Zn3S2Se [P-4m2] was studied in DFT (PBEsol), where its unit cell volume equals 242.7 Å³ and its number of atoms in the cell equals 12.
TaNbN [P3m1] was studied in PET-OMat-S (machine-learned potential), where its unit-cell volume (Z = 1) equals 41.19 Å³ and its volume per atom equals 13.73 Å³.
Heusler ErPd2Sn was studied in DFT (PBE), where its cell volume equals 308.8 Å³ and its number of formula units Z equals 4.
TiCu2Pd [P4/mmm] was studied in optB86b-vdW, where its unit cell volume (4 atoms) equals 54.89 Å³.
Within r2SCAN+rVV10, CuMg2AlTe4 [Pc] is found to have a unit cell volume of 482.1 Å³ and a number of atoms in the cell of 16.
CsRb3Te4 [Pm] was studied in PET-OMAD-S (machine-learned potential), where its unit cell volume equals 312.4 Å³ and its number of formula units Z equals 1.
Within DFT (LDA), Al2SeS [P63mc] is found to have a unit cell volume of 179.2 Å³, a number of formula units Z of 2 and a volume per atom of 22.40 Å³.
PtNiGeSi [Pmn21] was studied in DFT (PBEsol), where its unit cell volume (8 atoms) equals 113.2 Å³.
Within DFT (r2SCAN), Ag2Nb2O7 [R3m] is found to have a cell volume V (hexagonal axes) of 846.1 Å³, a number of formula units Z of 6 and a volume per atom of 12.82 Å³.
Zr2TiCo2Si3 [Cmc21] was studied in DFT (PBEsol), where its volume of the conventional unit cell (Z = 4) equals 465.2 Å³ and its volume per atom equals 14.54 Å³.
Within DFT (PBEsol), CsCl-type MgRh is found to have a volume of the unit cell (Z = 1) of 29.27 Å³ and a volume per atom of 14.64 Å³.
Within r2SCAN+D3(BJ), InSeF [C2/m] is found to have a unit cell volume (12 atoms) of 254.4 Å³.